Calculated properties

DFT-r2SCAN run on Cu2InGaO4 (space group P-3m1) finished: root mean square atomic displacement (O, ∥ c, 298 K) = 0.069 angstrom, square root of the mean-square displacement (MSD) of O along an axis normal to c at 298 K = 0.082 angstrom
DFT-r2SCAN run on orthorhombic BaGeNi₂ (space group No. 59) finished: u_rms(Ba) along a at 298 K = 0.120 angstrom, Ba rms displacement from equilibrium along b, ⟨u_b²⟩^(1/2), at 298 K = 0.127 angstrom, root mean square atomic displacement (Ba, ∥ c, 298 K) = 0.109 angstrom, u_rms(Ni) along a at 298 K = 0.083 angstrom, Ni rms displacement from equilibrium along b, ⟨u_b²⟩^(1/2), at 298 K = 0.088 angstrom, root mean square atomic displacement (Ni, ∥ c, 298 K) = 0.117 angstrom
r2SCAN+rVV10 run on orthorhombic Ba₂Bi₃ (space group No. 71) finished: u_rms(Ba) along a at 298 K = 0.130 angstrom, Ba rms displacement from equilibrium along b, ⟨u_b²⟩^(1/2), at 298 K = 0.155 angstrom, root mean square atomic displacement (Ba, ∥ c, 298 K) = 0.109 angstrom, u_rms(Bi) along a at 298 K = 0.150 angstrom, Bi rms displacement from equilibrium along b, ⟨u_b²⟩^(1/2), at 298 K = 0.165 angstrom, root mean square atomic displacement (Bi, ∥ c, 298 K) = 0.114 angstrom
DFT-r2SCAN run on orthorhombic GeLi₂O₄Zn (space group No. 31) finished: u_rms(Li) along a at 298 K = 0.102 angstrom, Li rms displacement from equilibrium along b, ⟨u_b²⟩^(1/2), at 298 K = 0.098 angstrom, root mean square atomic displacement (Li, ∥ c, 298 K) = 0.105 angstrom, u_rms(Zn) along a at 298 K = 0.077 angstrom, Zn rms displacement from equilibrium along b, ⟨u_b²⟩^(1/2), at 298 K = 0.089 angstrom, root mean square atomic displacement (Zn, ∥ c, 298 K) = 0.087 angstrom
DFT-r2SCAN run on BiZn2VO6 (space group P-1) finished: u_rms(Bi) along a at 298 K = 0.085 angstrom, Bi rms displacement from equilibrium along b, ⟨u_b²⟩^(1/2), at 298 K = 0.080 angstrom, root mean square atomic displacement (Bi, ∥ c, 298 K) = 0.088 angstrom, u_rms(Zn) along a at 298 K = 0.094 angstrom, Zn rms displacement from equilibrium along b, ⟨u_b²⟩^(1/2), at 298 K = 0.089 angstrom, root mean square atomic displacement (Zn, ∥ c, 298 K) = 0.106 angstrom
DFT-r2SCAN run on orthorhombic AsLaS (space group No. 62) finished: u_rms(La) along a at 298 K = 0.082 angstrom, La rms displacement from equilibrium along b, ⟨u_b²⟩^(1/2), at 298 K = 0.072 angstrom, root mean square atomic displacement (La, ∥ c, 298 K) = 0.075 angstrom, u_rms(As) along a at 298 K = 0.085 angstrom, As rms displacement from equilibrium along b, ⟨u_b²⟩^(1/2), at 298 K = 0.090 angstrom, root mean square atomic displacement (As, ∥ c, 298 K) = 0.090 angstrom
r2SCAN+rVV10 run on monoclinic C₄H₄CoN₂O₆V₂ (space group No. 15) finished: u_rms(C) along a at 298 K = 0.117 angstrom, C rms displacement from equilibrium along b, ⟨u_b²⟩^(1/2), at 298 K = 0.106 angstrom, root mean square atomic displacement (C, ∥ c, 298 K) = 0.160 angstrom, u_rms(O) along a at 298 K = 0.104 angstrom, O rms displacement from equilibrium along b, ⟨u_b²⟩^(1/2), at 298 K = 0.117 angstrom, root mean square atomic displacement (O, ∥ c, 298 K) = 0.094 angstrom
DFT-r2SCAN run on triclinic CN₂O₄Pr₂Si (space group No. 2) finished: u_rms(Pr) along a at 298 K = 0.069 angstrom, Pr rms displacement from equilibrium along b, ⟨u_b²⟩^(1/2), at 298 K = 0.074 angstrom, root mean square atomic displacement (Pr, ∥ c, 298 K) = 0.076 angstrom, u_rms(Si) along a at 298 K = 0.064 angstrom, Si rms displacement from equilibrium along b, ⟨u_b²⟩^(1/2), at 298 K = 0.070 angstrom, root mean square atomic displacement (Si, ∥ c, 298 K) = 0.065 angstrom